DFT results

| crystal | symmetry | system | functional | remark | result |
|---|---|---|---|---|---|
| PuCaTe2 | P-3m1 | - | r²SCAN+rVV10 | - | computed SOC-corrected band gap 0.00 eV |
| RhTl2LiCl6 | P-3m1 | - | r²SCAN+rVV10 | - | thallium 6s occupation number per atom 2.0; Tl 6s-band center vs. VBM (occupied states) -3.43 eV; thallium 6p occupation number per atom 0.7; rhodium 4d occupation number per atom 7.6; Rh 4d-band center vs. VBM (occupied states) -2.16 eV; chlorine 3p occupation number per atom 5.4 |
| NbP2Se6 | P1 | - | r²SCAN+rVV10 | without LO-TO splitting | top zone-centre optical mode 499 cm^-1 |
| CrN2 | P-6m2 | at 600 K | r2SCAN meta-GGA | - | phonon thermal conductivity in the a direction inside one 100 nm grain 44 W m⁻¹ K⁻¹; intragrain lattice thermal conductivity along b for a grain size of 100 nm 44 W m⁻¹ K⁻¹; c-axis lattice thermal conductivity of a single 100 nm grain 55 W m⁻¹ K⁻¹ |
| HgIn14Se14 | R3 | - | DFT (PBEsol) | - | ρ_calc 5.35 g/cm³; energy above the lowest-energy combination of other phases 33 meV/atom |
| Zr2SiAsSe2 | P-4m2 | - | r²SCAN+rVV10 | - | lightness (L*) 71; CIE 1976 a* coordinate 0.00; CIELAB b* -2; colour coordinate C* (CIELAB) 2 |
| AlTaO4 (aluminum orthotantalate) | C2/m | Ta vacancy defect | r²SCAN with HSE06 band edges | - | number of unpaired electrons (q = +2) 1; number of unpaired electrons (q = +1) 0.00; number of unpaired electrons (q = 0) 1; number of unpaired electrons (q = -1) 2; number of unpaired electrons (q = -2) 1; number of unpaired electrons (q = -3) 0.00 |
| Al3AgTi2 | P3m1 | - | PET-OMat-S (machine-learned potential) | - | lowest optical phonon frequency at Γ (imaginary shown as negative) 47.63 cm^-1 |
| ScYBaO4 | Pnma | - | r²SCAN shifted to the HSE06 gap | - | refractive index n along [100] at λ = 589 nm 2.01; refractive index along the b axis at 589 nm 2.00; real part of the refractive index for E ∥ c at 589 nm 2.01 |
| Al8Fe4Tb | I4/mmm | - | r2SCAN meta-GGA | - | B0 119 GPa |
| Pu2MgCl6 | C2/m | - | r²SCAN+rVV10 | - | μ_0M_s 0.59 T |
| Ca2Sr2Sb2S | I4/mmm | - | PBEsol0 | - | computed minimum direct band gap 2.336 eV |
| C6H8CuIN2 | P21/c | - | r²SCAN+rVV10 | - | nitrogen 2p occupation number per atom 3.2; N 2p-band center vs. VBM (occupied states) -5.56 eV; hydrogen 1s occupation number per atom 0.6; H 1s-band center vs. VBM (occupied states) -6.68 eV; copper 3d occupation number per atom 9.8; Cu 3d-band center vs. VBM (occupied states) -1.61 eV |
| La12Ni6Te | Im-3 | - | r2SCAN meta-GGA | - | N(EF) including spin-orbit coupling 1.21 per eV per atom |
| NiO(100) covered by AuSn(10-10) | - | - | r²SCAN+rVV10 | this method failed a lab check: work of separation | work of separation 1.01 J/m2 |
| LuCsS2 | R-3m | conduction-band electrons | HSE06+SOC | - | thermoelectric power at 300 K and a carrier density of 1e+18 cm⁻³ -502 μV/K; thermoelectric power at 300 K and a carrier density of 1e+19 cm⁻³ -306 μV/K; thermoelectric power at 300 K and a carrier density of 1e+20 cm⁻³ -130 μV/K; thermoelectric power at 300 K and a carrier density of 1e+21 cm⁻³ -33 μV/K |
| InRuNiMg | F-43m | - | r2SCAN meta-GGA | - | reflectance at 450 nm 48 %; reflectance at 550 nm 53 %; reflectance at 633 nm 57 %; reflectance at 650 nm 57 % |
| Hg2NaKBr6 | R-3 | neutral Hg vacancy defect, 40-atom cell | AM05 | - | net spin magnetisation per cell 2 μB; largest local magnetic moment (spin contribution) 0.114 μB |
| Al3GaBSb5 | R3m | - | r2SCAN meta-GGA | - | density of states within about 0.2 eV of the Fermi energy 0.029 states/eV per atom |
| RhWNb4 | P2/m | - | r2SCAN meta-GGA | - | volume per atom 16.9 Å³ per atom |
| BiCuZr | P4/nmm | - | rev-vdW-DF2 | - | total magnetic moment per atom 0.00 μ_B/atom |
| AgBC4N4 | P-43m | - | r2SCAN meta-GGA | - | total (electronic + ionic) dielectric constant 3.1 |
| Ca2Ba7 | P-31m | - | r2SCAN meta-GGA | metallic, and in good metals electrons carry most of the heat | bulk/shear modulus ratio 2.08; longitudinal wave speed cL 2.23 km s⁻¹; transverse sound velocity 1.21 km s⁻¹; mean sound speed 1.35 km s⁻¹; Debye temperature θD 101 K; κL,min 0.16 W m⁻¹ K⁻¹ |
| SnAg2MgTe4 | I-4 | +2.4% uniaxial strain along [100] | HSE06 hybrid DFT | without LO-TO splitting | top zone-centre optical mode 247 cm^-1 |
| IrMo5V6 | Immm | - | r2SCAN meta-GGA | - | reflectance dip wavelength 470 nm; reflectivity at the dip wavelength 56 % |
| NiPdFe | P-6m2 | - | mBEEF | - | total magnetic moment per atom 1.33 μ_B/atom |
| ZrAuCd2 | P4/mmm | - | PET-OMat-S (machine-learned potential) | - | lowest optical phonon frequency at Γ (imaginary shown as negative) 58.76 cm^-1 |
| monoclinic TaBiBa2O6 | - | -2% uniaxial strain along [001] | DFT (PBEsol) | - | energy difference ΔE with respect to the unstrained lattice 3.222 meV/atom; uniaxial stress (tension positive) -3.294 GPa |
| YScCF2 | P3m1 | - | r²SCAN+SOC | - | r²SCAN energy gap with spin-orbit interaction 1.41 eV |
| V3Ni | Pm-3n | Sb substituting for Ni, 1 in 8 | DFT-LDA | doubtful: it includes the strain energy of another functional's geometry | substitution energy 0.56 eV |
| MnRu2Si | P4/mmm | - | r2SCAN meta-GGA | - | magnetic moment at the Ru site -0.09 μB; magnetic moment at the Mn site 3.24 μB |
| SnCo2As | P21/c | - | r²SCAN+SOC | - | magnetocrystalline anisotropy K 0.099 MJ/m³; anisotropy energy E_ani 0.036 meV per magnetic atom |